Formula  Space group  System  Method  Remark  Result
LaMgSn2  P4/mmm  -  DFT (r2SCAN)  -  unscreened plasma energy of the conduction electrons 6.25 eV; lowest bare plasma energy over all polarisations 5.49 eV; lowest-energy plasmon 12.84 eV; plasmonic quality factor −ε_1/ε_2 at 633 nm 0.61; total solar absorptance of an opaque surface 31 %; daylight transmission at 10 nm thickness 29 %
Bi2Sn3Sb6  R3m  -  DFT (PBEsol)  -  electronic density of states near the Fermi level (within about 0.4 eV) 0.403 states/eV per atom; Hill shear modulus 24.49 GPa; Hill-averaged Young's modulus 62.47 GPa; second-order elastic constant C11 82.04 GPa; second-order elastic constant C12 22.29 GPa; second-order elastic constant C13 37.45 GPa
SnHg3ZnS5  R3m  -  MACE-MPA-0 (machine-learned potential)  -  volume per atom 26.8 Å³/atom
MgCd2Zn4O7  Cm  -0.5% (001) biaxial strain  PBE0  -  calculated energy gap 2.99 eV
KLaSSe  R3m  -  TASK  -  calculated E_g^dir 4.002 eV
Ag4ICl3  Pm-3m  -  DFT (r2SCAN)  -  hole effective mass (harmonic mean over directions) 0.475 mₑ
MgRh5Ga4  P4/mmm  -  DFT (r2SCAN)  -  optical reflectivity R at 450 nm 48 %; optical reflectivity R at 550 nm 50 %; optical reflectivity R at 633 nm 49 %; optical reflectivity R at 650 nm 49 %
Ba2HgWO6  C2/m  -  DFT (r2SCAN)  -  occupation n_2p per O atom 5.1; occupied O 2p band centre relative to the VBM -2.25 eV
Cu2ZnIn2Se3S2  Cm  -  PET-OMAD-S (machine-learned potential)  -  volume per atom 22.3 Å³/atom
Na6Hf2O7  P-1  -  DFT (r2SCAN)  -  shear modulus 54.9 GPa; Young's modulus 136 GPa; Poisson's coefficient ν 0.23; calculated density 5.21 g/cm³; modulus of hydrostatic compression 84.0 GPa; universal anisotropy 0.44
θ-aluminum(III) oxide  -  interstitial K diffusion, +1 charge state  RPA+ on HSE06's orbitals  this method missed its lab check  migration barrier along [0 1 0] 0.76 eV
V2Pd5Au5  P-1  -  DFT (r2SCAN)  -  formation energy per atom -0.17 eV/atom
LiTlHfF6  P312  -  DFT (r2SCAN)  -  lowest zone-centre optic mode frequency (negative when imaginary) 46.04 cm⁻¹
Sr5N2Se2  C2/m  -  r2SCAN+rVV10  -  Se rms displacement from equilibrium along a, ⟨u_a²⟩^(1/2), at 298 K 0.099 Å; √⟨u_b²⟩ of Se at 298 K 0.097 Å; √⟨u_c²⟩ of Se at 298 K 0.123 Å
LaAg5Ga2  Immm  -  DFT (r2SCAN)  -  Im ε_inter at ħω = 3 eV 5.9; Im ε_inter at ħω = 5 eV 6.6
Ca2Au4ZnGa3  P-4m2  -  DFT (r2SCAN)  -  plasma frequency 5.49 eV; rms electron group velocity at E_F 7.31 ×10⁵ m/s; λ × ρ_0 12.6 ×10⁻¹⁶ Ω m²; minimum plasma frequency 4.06 eV; highest plasma frequency ω_p in any direction 6.09 eV; ρλ product along the best axis 10.1 ×10⁻¹⁶ Ω m²